When Ca₂Pt₃InAl₄ (P4̄m2, tetragonal) is calculated with DFT (r2SCAN), the imaginary dielectric function ε2 (interband only) at 3 eV is 5.4 and the imaginary dielectric function ε2 (interband only) at 5 eV is 5.9.

When SrCuZnAl (R3m) is calculated with DFT (r2SCAN), the imaginary dielectric function ε2 (interband only) at 0.5 eV is 50, the imaginary dielectric function ε2 (interband only) at 0.75 eV is 15, the imaginary dielectric function ε2 (interband only) at 1 eV is 21, the imaginary dielectric function ε2 (interband only) at 1.25 eV is 19, the imaginary dielectric function ε2 (interband only) at 1.5 eV is 15 and the imaginary dielectric function ε2 (interband only) at 2 eV is 7.8.

We ran DFT (r2SCAN) on MgHf₃Zn₄ (Pmmm, orthorhombic) and found that its imaginary dielectric function ε2 (interband only) at 3 eV is 14 and its imaginary dielectric function ε2 (interband only) at 5 eV is 7.6.

When Sc₄Ni₂IrCu (R3̄m, rhombohedral) is calculated with DFT (r2SCAN), the imaginary dielectric function ε2 (interband only) at 0.5 eV is 88, the imaginary dielectric function ε2 (interband only) at 0.75 eV is 43, the imaginary dielectric function ε2 (interband only) at 1 eV is 27, the imaginary dielectric function ε2 (interband only) at 1.25 eV is 14, the imaginary dielectric function ε2 (interband only) at 1.5 eV is 10 and the imaginary dielectric function ε2 (interband only) at 2 eV is 8.4.

When MgHfZrIn (P4/nmm, tetragonal) is calculated with DFT (r2SCAN), the imaginary dielectric function ε2 (interband only) at 3 eV is 11 and the imaginary dielectric function ε2 (interband only) at 5 eV is 6.9.

When CsMn2P2 (I4/mmm) is calculated with DFT (r2SCAN), the imaginary dielectric function ε2 (interband only) at 3 eV is 5.3 and the imaginary dielectric function ε2 (interband only) at 5 eV is 5.2.

We ran DFT (r2SCAN) on Li2Cd5O5 (C2/m) and found that its imaginary dielectric function ε2 (interband only) at 3 eV is 4.2 and its imaginary dielectric function ε2 (interband only) at 5 eV is 3.7.

We ran DFT (r2SCAN) on Sr₃Co₄Sn₄ (I4̄3m, cubic) and found that its imaginary dielectric function ε2 (interband only) at 0.5 eV is 46, its imaginary dielectric function ε2 (interband only) at 0.75 eV is 37, its imaginary dielectric function ε2 (interband only) at 1 eV is 37, its imaginary dielectric function ε2 (interband only) at 1.25 eV is 27, its imaginary dielectric function ε2 (interband only) at 1.5 eV is 24 and its imaginary dielectric function ε2 (interband only) at 2 eV is 16.

When Ba₂Ag₃P₄ (Ibam, orthorhombic) is calculated with DFT (r2SCAN), the imaginary dielectric function ε2 (interband only) at 3 eV is 9.1 and the imaginary dielectric function ε2 (interband only) at 5 eV is 7.6.

We ran DFT (r2SCAN) on BiTiS2 (R-3m) and found that its imaginary dielectric function ε2 (interband only) at 3 eV is 6.5 and its imaginary dielectric function ε2 (interband only) at 5 eV is 6.7.

We ran DFT (r2SCAN) on ordered NiIn₀.₅Ga₀.₅ (P4/mmm, tetragonal) and found that its imaginary dielectric function ε2 (interband only) at 0.5 eV is 13, its imaginary dielectric function ε2 (interband only) at 0.75 eV is 4.6, its imaginary dielectric function ε2 (interband only) at 1 eV is 4.0, its imaginary dielectric function ε2 (interband only) at 1.25 eV is 5.5, its imaginary dielectric function ε2 (interband only) at 1.5 eV is 9.2 and its imaginary dielectric function ε2 (interband only) at 2 eV is 16.

When Ba₃P₃I₂ (Pnma, orthorhombic) is calculated with r2SCAN+rVV10, the imaginary dielectric function ε2 (interband only) at 0.5 eV is 0.00, the imaginary dielectric function ε2 (interband only) at 0.75 eV is 0.02, the imaginary dielectric function ε2 (interband only) at 1 eV is 1.4, the imaginary dielectric function ε2 (interband only) at 1.25 eV is 2.0, the imaginary dielectric function ε2 (interband only) at 1.5 eV is 1.9 and the imaginary dielectric function ε2 (interband only) at 2 eV is 0.85.

When TlTe (thallium monotelluride) (I4/mcm, tetragonal) is calculated with r2SCAN+rVV10, the imaginary dielectric function ε2 (interband only) at 0.5 eV is 23, the imaginary dielectric function ε2 (interband only) at 0.75 eV is 16, the imaginary dielectric function ε2 (interband only) at 1 eV is 7.9, the imaginary dielectric function ε2 (interband only) at 1.25 eV is 11, the imaginary dielectric function ε2 (interband only) at 1.5 eV is 19 and the imaginary dielectric function ε2 (interband only) at 2 eV is 20.

We ran DFT (r2SCAN) on BaAu2Sn (R-3m) and found that its imaginary dielectric function ε2 (interband only) at 3 eV is 8.6 and its imaginary dielectric function ε2 (interband only) at 5 eV is 5.0.

We ran DFT (r2SCAN) on LaZn3Ga4 (P4/mmm) and found that its imaginary dielectric function ε2 (interband only) at 0.5 eV is 124, its imaginary dielectric function ε2 (interband only) at 0.75 eV is 61, its imaginary dielectric function ε2 (interband only) at 1 eV is 39, its imaginary dielectric function ε2 (interband only) at 1.25 eV is 31, its imaginary dielectric function ε2 (interband only) at 1.5 eV is 27 and its imaginary dielectric function ε2 (interband only) at 2 eV is 26.

We ran DFT (r2SCAN) on Ta₄Nb₃Pt (P4/mmm, tetragonal) and found that its imaginary dielectric function ε2 (interband only) at 0.5 eV is 77, its imaginary dielectric function ε2 (interband only) at 0.75 eV is 53, its imaginary dielectric function ε2 (interband only) at 1 eV is 42, its imaginary dielectric function ε2 (interband only) at 1.25 eV is 38, its imaginary dielectric function ε2 (interband only) at 1.5 eV is 34 and its imaginary dielectric function ε2 (interband only) at 2 eV is 26.

We ran DFT (r2SCAN) on ScRh6P4 (P-6) and found that its imaginary dielectric function ε2 (interband only) at 0.5 eV is 43, its imaginary dielectric function ε2 (interband only) at 0.75 eV is 29, its imaginary dielectric function ε2 (interband only) at 1 eV is 26, its imaginary dielectric function ε2 (interband only) at 1.25 eV is 23, its imaginary dielectric function ε2 (interband only) at 1.5 eV is 21 and its imaginary dielectric function ε2 (interband only) at 2 eV is 19.

When Ca₂SnGe₂ (P4/mbm, tetragonal) is calculated with DFT (r2SCAN), the imaginary dielectric function ε2 (interband only) at 3 eV is 10 and the imaginary dielectric function ε2 (interband only) at 5 eV is 6.8.

When Mg₆Pd₂Au (P3̄m1, trigonal) is calculated with DFT (r2SCAN), the imaginary dielectric function ε2 (interband only) at 3 eV is 6.8 and the imaginary dielectric function ε2 (interband only) at 5 eV is 2.9.

We ran DFT (r2SCAN) on Mg2RhB6 (Pbam) and found that its imaginary dielectric function ε2 (interband only) at 3 eV is 14 and its imaginary dielectric function ε2 (interband only) at 5 eV is 7.6.

We ran DFT (r2SCAN) on Ta₂RuPd (P4/mmm, tetragonal) and found that its imaginary dielectric function ε2 (interband only) at 0.5 eV is 58, its imaginary dielectric function ε2 (interband only) at 0.75 eV is 62, its imaginary dielectric function ε2 (interband only) at 1 eV is 45, its imaginary dielectric function ε2 (interband only) at 1.25 eV is 34, its imaginary dielectric function ε2 (interband only) at 1.5 eV is 31 and its imaginary dielectric function ε2 (interband only) at 2 eV is 27.

We ran DFT (r2SCAN) on Sc₂RuZn₂ (I4/mmm, tetragonal) and found that its imaginary dielectric function ε2 (interband only) at 0.5 eV is 9.1, its imaginary dielectric function ε2 (interband only) at 0.75 eV is 38, its imaginary dielectric function ε2 (interband only) at 1 eV is 30, its imaginary dielectric function ε2 (interband only) at 1.25 eV is 28, its imaginary dielectric function ε2 (interband only) at 1.5 eV is 32 and its imaginary dielectric function ε2 (interband only) at 2 eV is 28.

We ran DFT (r2SCAN) on CaPdAl₂ (Cmcm, orthorhombic) and found that its imaginary dielectric function ε2 (interband only) at 0.5 eV is 47, its imaginary dielectric function ε2 (interband only) at 0.75 eV is 42, its imaginary dielectric function ε2 (interband only) at 1 eV is 29, its imaginary dielectric function ε2 (interband only) at 1.25 eV is 18, its imaginary dielectric function ε2 (interband only) at 1.5 eV is 12 and its imaginary dielectric function ε2 (interband only) at 2 eV is 12.

We ran DFT (r2SCAN) on Ca₂Pt₃AgZn₄ (P4̄m2, tetragonal) and found that its imaginary dielectric function ε2 (interband only) at 0.5 eV is 82, its imaginary dielectric function ε2 (interband only) at 0.75 eV is 75, its imaginary dielectric function ε2 (interband only) at 1 eV is 41, its imaginary dielectric function ε2 (interband only) at 1.25 eV is 25, its imaginary dielectric function ε2 (interband only) at 1.5 eV is 21 and its imaginary dielectric function ε2 (interband only) at 2 eV is 16.